| crystal | space group | theory | result |
|---|---|---|---|
| Sr$_{2}$MnTaO$_{6}$ | C2/m | r2SCAN+U | distance to the next valence band of its spin 1.45 eV |
| MnSn$_{2}$I$_{6}$ | P$\bar{3}$1m | r2SCAN+U+rVV10 | distance to the next valence band of its spin 0.06 eV |
| Cs$_{2}$LiMoF$_{6}$ | Fm$\bar{3}$m | r2SCAN+U | distance to the next valence band of its spin 0.00 eV |
| C$_{14}$H$_{16}$CoN$_{6}$O$_{4}$S$_{2}$ | P$\bar{1}$ | r2SCAN+rVV10 | distance to the next valence band of its spin 0.07 eV; distance to the valence top of the other spin 0.42 eV |
| V$_{4}$O$_{3}$F$_{9}$ | P1 | r2SCAN+U | distance to the next valence band of its spin 0.03 eV |
| FrMnCmSe3 | Cmcm | r2SCAN+rVV10 | distance to the next valence band of its spin 0.00 eV |
| CsMnInCl4 | P21/m | r2SCAN+U+rVV10 | distance to the next valence band of its spin 0.03 eV |
| LiCuMn2O6 | Cm | r2SCAN+U | distance to the next valence band of its spin 0.10 eV |
| Ac2MnNpO8 | P-1 | r²SCAN | distance to the next valence band of its spin 0.06 eV |
| K$_{2}$VBr$_{4}$Cl$_{2}$ | C2/m | r2SCAN+U+rVV10 | distance to the next valence band of its spin 0.16 eV |
| CsNiO$_{2}$ | C2/c | r2SCAN+U | distance to the next valence band of its spin 0.00 eV |
| LaGdO$_{2}$Br$_{2}$ | P4mm | r2SCAN+rVV10 | distance to the next valence band of its spin 0.00 eV |
| CrVAsO$_{6}$ | P4$_{2}$nm | r2SCAN+U | distance to the next valence band of its spin 0.36 eV |
| EuAlTaO$_{5}$ | C2/c | r²SCAN | distance to the next valence band of its spin 0.00 eV |
| CuCdF4 | I4/mcm | r²SCAN | distance to the next valence band of its spin 0.00 eV |
| CsAgFeCl6 | C2 | r2SCAN+U+rVV10 | distance to the next valence band of its spin 0.26 eV |
| Li2MnFe(BO3)2 | Cc | r2SCAN+U | distance to the next valence band of its spin 0.00 eV |
| BaOs$_{2}$O$_{8}$ | C2/m | r2SCAN+rVV10 | distance to the next valence band of its spin 0.00 eV |
| kambaldaite (NaNi$_{4}$(CO$_{3}$)$_{3}$(OH)$_{3}$·3H$_{2}$O) | - | r2SCAN+U+rVV10 | distance to the next valence band of its spin 0.00 eV |
| Ni$_{2}$V$_{2}$O$_{7}$ | C2/m | r2SCAN+U | distance to the next valence band of its spin 0.03 eV |
| TlNpBr5 | C2/c | r2SCAN+rVV10 | distance to the next valence band of its spin 0.25 eV |
| La$_{3}$NiAlS$_{7}$ | P6$_{3}$ | r²SCAN | distance to the next valence band of its spin 0.00 eV |
| GdAcO$_{3}$ | Pnma | r²SCAN | distance to the next valence band of its spin 0.00 eV |
| CsTlFe$_{2}$Br$_{8}$ | P$\bar{1}$ | r2SCAN+U+rVV10 | distance to the next valence band of its spin 0.01 eV |
| CeCr(BO$_{3}$)$_{2}$ | R$\bar{3}$ | r2SCAN+U | distance to the next valence band of its spin 1.53 eV; distance to the valence top of the other spin 2.59 eV |
| Cs$_{2}$BaPu$_{2}$O$_{7}$ | I4/mmm | r²SCAN | distance to the next valence band of its spin 0.00 eV |
| Rb$_{4}$CePm$_{3}$S$_{8}$ | R$\bar{3}$m | r2SCAN+rVV10 | distance to the next valence band of its spin 1.96 eV; distance to the valence top of the other spin 1.94 eV |
| C$_{14}$H$_{12}$CoN$_{4}$ | C2/c | r2SCAN+rVV10 | distance to the next valence band of its spin 0.18 eV |
| Ca2CuO2Cl2 | I4/mmm | r²SCAN | distance to the next valence band of its spin 0.82 eV |
| K$_{2}$InPuF$_{8}$ | I$\bar{4}$m2 | r²SCAN | distance to the next valence band of its spin 0.21 eV |
| Na$_{2}$PbNpS$_{4}$ | P2/m | r²SCAN | distance to the next valence band of its spin 0.21 eV |
| BaFe$_{3}$(PO$_{4}$)$_{3}$ | Imma | r2SCAN+U | distance to the next valence band of its spin 0.00 eV; distance to the valence top of the other spin 1.02 eV |